Computed values

Calculations on Ruddlesden-Popper strontium orthotitanate with CHGNet 0.3.0 (machine-learned potential) yield a unit cell volume (Z = 2) of 195.7 Å³.
Calculations on VGeSi in Pnma with PBE yield a unit cell volume of 174.6 Å³, a number of formula units Z of 4 and a volume per atom of 14.55 Å³.